formula	space group	theory	result
W2GaC (tungsten gallium carbide)	R3m	r²SCAN	volume of the unit cell (hexagonal axes, 12 atoms) 156.9 Å³; volume per atom 13.08 Å³
MgZnZr6O2 (magnesium zinc zirconium oxide)	Fm-3m	r2SCAN+rVV10	unit-cell volume 705.3 Å³; number of atoms in the cell 40
Mg2HfSnO6 (magnesium hafnium tin oxide)	P4/mmm	SevenNet-0 (machine-learned potential)	conventional cell volume 132.3 Å³; number of formula units Z 1; volume per atom 13.23 Å³
Au3In3Sb (gold indium antimonide)	R-3	r²SCAN	cell volume (hexagonal axes, 42 atoms) 1033 Å³
rock-salt YS	Fm-3m	PET-OMAD-S (machine-learned potential)	unit cell volume 162.6 Å³; number of formula units Z 4
MnP-type NiSi	-	SevenNet-l3i5 (machine-learned potential)	unit-cell volume (Z = 4) 97.53 Å³
W2RuAl	Cmmm	rSCAN	conventional cell volume 118.7 Å³; number of formula units Z 2
AlGa4As5 (aluminum gallium arsenide)	R3m	GFN1-xTB (tight binding)	unit cell volume (hexagonal axes) 706.9 Å³; number of atoms in the cell 30
Nd1 Ni8 P4 Si1	Pmmn	PBE	conventional cell volume (Z = 2) 355.6 Å³
Ac2NiPdO6	R-3	PBE+U	unit cell volume (hexagonal axes) 395.4 Å³; number of formula units Z 3; volume per atom 13.18 Å³
La2NiPdZn intermetallic	Imm2	r²SCAN	unit cell volume (10 atoms) 216.8 Å³
C5 Si3 W2	Imm2	LDA	volume of the unit cell (20 atoms) 225.0 Å³; volume per atom 11.25 Å³
MgCd5 intermetallic	P-62m	r²SCAN	unit cell volume (6 atoms) 128.2 Å³
BaRh3Sn2 intermetallic	P6/mmm	r²SCAN	conventional cell volume 126.4 Å³; number of atoms in the cell 6; volume per atom 21.07 Å³
Sc4ZrFe5 intermetallic	P4/mmm	PBEsol	unit cell volume 147.7 Å³; number of formula units Z 1
Ge1 Si5	P-3m1	r²SCAN	conventional cell volume (12 atoms) 246.2 Å³
1H-CaAlSi	-	PBE	unit cell volume 66.95 Å³; number of atoms in the cell 3
Zn2SeTe	P3m1	PBE	cell volume 318.7 Å³; number of formula units Z 3
Al1 In4 P3 Sb2	Imm2	PBEsol	conventional cell volume 554.1 Å³; number of formula units Z 2
In2Sc5N7 (indium scandium nitride)	I-4m2	MACE-MPA-0 (machine-learned potential)	unit cell volume (Z = 2) 423.0 Å³; volume per atom 15.11 Å³
LaZrSi (lanthanum zirconium silicide)	P4/nmm	PET-OMAD-S (machine-learned potential)	unit cell volume (6 atoms) 144.6 Å³
LaGaN2 (lanthanum gallium nitride)	P3121	HSE06	unit cell volume (Z = 3) 181.1 Å³; volume per atom 15.09 Å³
Cs3K2AgSb2 (cesium potassium silver antimonide)	C2/m	HSE06	unit-cell volume (16 atoms) 681.3 Å³
θ-Al2O3	C2/m	MACE-MPA-0 (machine-learned potential)	conventional cell volume (Z = 4) 193.1 Å³; volume per atom 9.657 Å³
Al1 As1 In3 Sb3	Amm2	PBEsol	cell volume 503.8 Å³; number of formula units Z 2
C2 Ge3 Pb3	R3m	HSE06	unit cell volume (hexagonal axes) 516.7 Å³; number of atoms in the cell 24
ScTi5Ru2Al4	I4mm	PBEsol	unit-cell volume 373.2 Å³; number of atoms in the cell 24
O1 Sb2 Ti1 Zr1	C2/m	r2SCAN+D3(BJ)	cell volume (Z = 4) 423.2 Å³; volume per atom 21.16 Å³
Sr3YRuO6 (strontium yttrium ruthenium oxide)	R-3c	r²SCAN	unit-cell volume (hexagonal axes, 66 atoms) 943.8 Å³
NiTi intermetallic	P-3	PET-OMAD-S (machine-learned potential)	volume of the unit cell 235.3 Å³; number of formula units Z 9
SrCa2F6	P-31m	LDA	unit cell volume (Z = 1) 141.4 Å³
Bi1 C1 Ti3	Cmcm	r²SCAN	unit-cell volume (Z = 4) 323.2 Å³